tetragonal GaH5Rb2 (I4mm); HISS; unit cell volume (Z = 2): 291.1 Å³